Crystal; Space group; System; Functional; Result; experimental value
orthorhombic Ti3RhSi3; Cmcm; -; r2SCAN meta-GGA; maximum ρλ over the transport axes 33.1 ×10⁻¹⁶ Ω m²; -
monoclinic Pt3Ga5Si; C2/c; -; r2SCAN meta-GGA; "C11 164 GPa; C12 132 GPa; C13 122 GPa; C22 161 GPa; C23 128 GPa; C33 172 GPa"; -
tetragonal Ti2Fe2RhPtAl2; P-4m2; gold-on-rhodium substitution (Au(Rh)), 1 in 4; DFT (PBEsol); "electronic density of states near the Fermi level (within about 0.4 eV) 0.535 states/eV per atom; spin polarization near the Fermi level 44.15 %; total magnetic moment per cell 5.891 μ_B; maximum spin magnetic moment on a single atom 1.015 μ_B"; -
monoclinic PtTiS4; C2/m; -; r2SCAN+rVV10; C46 -14.8 GPa; -
PtRuO4; P21/c; -; r2SCAN meta-GGA; cohesive energy with SOC 4.71 eV per atom; -
monoclinic Sr2YCoO5; P21; -; r2SCAN+U; total magnetic moment per atom 0.0 Bohr magnetons per atom; -
Fe3Si (110) (Fm-3m) on Au (110) (Fm-3m); -; -; r2SCAN+rVV10; "interface separation energy 3.07 J/m²; shortest interatomic distance across the interface 2.49 angstrom; junction contact potential -0.290 eV"; -
orthorhombic Gd5Lu3O12; I212121; -; r2SCAN and HSE06; highest polar longitudinal optical phonon frequency 604 1/cm; -
orthorhombic K3PdHS2O6Cl2; Cmc21; -; r2SCAN meta-GGA; mass density 2.74 g/cm3; density = 2.757 g/cm³ (orthorhombic, single crystal, X-ray density)
orthorhombic LiScSiO4; Pnma; -; r2SCAN meta-GGA; "electron density-of-states effective mass 3.7 m_0; CB effective density of states at 300 K 1.8e+20 cm^-3; energy separation between the two lowest conduction bands 0.00 eV; effective mass of holes 3.6 m_0; m_h* (DOS) 11 m_0; effective density of states at the valence band edge at 300 K 9.5e+20 cm^-3"; -
triclinic PtSi3P2; P1; (20-3)-oriented surface, PtSi1.5P (out of PtSi2P) termination above SiP, from the bulk band edges; HSE06 hybrid DFT; surface ionization potential 5.5 eV; -
orthorhombic KCuHfF7; Cmcm; -; r2SCAN meta-GGA; B_0 60 GPa; -
hexagonal RbYTe2; P63/mmc; at 600 K; r2SCAN+rVV10; "cubic anharmonic force as a percentage of the harmonic force at classical thermal displacements 30; % of heat-carrying phonon scattering from 4ph processes 17; coherences' conductivity κ_C as a percentage of total lattice thermal conductivity 10"; -
orthorhombic ScAsSe; Pnma; -; r2SCAN meta-GGA; "C11 161 GPa; C12 60.4 GPa; C13 56.2 GPa; C22 166 GPa; C23 55.2 GPa; C33 107 GPa"; -
monoclinic In3AlP3Bi; Cm; -; r2SCAN+D3(BJ); formation energy from the elements -0.3 eV per atom; -
orthorhombic beryllium chromite (BeCr2O4); Pnma; temperature: 600; Boltzmann equation in PET-OMat, on a structure that the potential relaxed and DFT didn't; "isotropic average of the lattice thermal conductivity κ_l at 600 K from MLP-based BTE calculations 18.10 W/mK; BTE-calculated κ_latt in the direction of easiest heat flow at 600 K (ML interatomic potential) 19.76 W/mK; lattice thermal conductivity along the least conductive direction at 600 K (BTE, machine-learned potential) 15.64 W/mK; ratio of maximum to minimum directional lattice thermal conductivity at 600 K from the Boltzmann transport equation with a machine learning interatomic potential 1.26; average isotopically pure lattice thermal conductivity at 600 K (BTE, machine-learning potential) 18.20 W/mK; mean relative phonon linewidth at 600 K (BTE, machine-learning potential) 1.11 %"; -
Tl2Sc2USe6; C2/m; -; r2SCAN+rVV10 shifted to the HSE06 gap; "long-wavelength limit of the optical refractive index n_∞ 2.56; ε_∞ 6.55; optical constant n at 589 nm 2.76; birefringence in the long-wavelength limit 0.054; birefringence (λ = 589 nm) 0.119; lowest photon energy with direct absorption coefficient α_dir ≥ 1 μm⁻¹ 2.31 eV"; -
orthorhombic K2Al2Si3O10; Fdd2; -; r2SCAN meta-GGA; "Kurtz–Perry effective second-harmonic generation coefficient d_KP 0.07 pm/V; max. d_SHG (all polarizations parallel) 0.14 pm/V; Miller δ 0.031 pm/V"; -
tetragonal Ti2CoZn; P4/mmm; -; rMS-RPBEl; "electronic density of states near the Fermi level (within about 0.2 eV) 0.901 states/eV per atom; mean magnitude of the group velocity on the Fermi surface 2.574 10⁵ m/s"; -
orthorhombic Eu2SiN3; Cmce; -; r2SCAN meta-GGA; "Eu 5d orbital occupancy per atom 1.2; E_F-referenced center of mass of the occupied Eu 5d partial DOS -3.09 eV; Eu 4f orbital occupancy per atom 6.6; E_F-referenced center of mass of the occupied Eu 4f partial DOS -0.50 eV; Si 3p orbital occupancy per atom 1.1; E_F-referenced center of mass of the occupied Si 3p partial DOS -5.21 eV"; -
Sc2Co3Ir; R-3m; (01-12) surface, ending in half a plane of Co over Sc; r2SCAN meta-GGA; surface energy per unit area 2.1 J/m²; -
rhombohedral Zr2Mo2C3; R-3m; -; PET-OMat-S (machine-learned potential); wavenumber of the lowest-lying optical phonon at the Brillouin zone centre (negative if imaginary) 100.1 1/cm; -
triclinic C6H10NO5P; P-1; -; r2SCAN+rVV10 shifted to the HSE06 gap; "n (λ = 589 nm, E at 36° to b) 1.52; real part of the refractive index at 589 nm with the electric field 56° off the a axis 1.76; principal refractive index at 589 nm (axis inclined 17° to c) 1.80"; -
tetragonal ordered AgIn0.5Ga0.5Se2; I-4; at 300 K; r2SCAN+rVV10; "phonon frequency below which 50% of the heat is carried 32 1/cm; phonon frequency below which 90% of the heat is carried 88 1/cm"; -